Calculated properties

When BiAmO2Cl2 in P4mm is calculated with DFT-r2SCAN, the formation energy per atom is -2.19 eV per atom.
We ran r2SCAN+U on triclinic Co2 O12 Y5 in P1, no. 1 and found that its average on-site force constant of Y is 231 N/m, its average on-site force constant of Co is 495 N/m and its average on-site force constant of O is 193 N/m.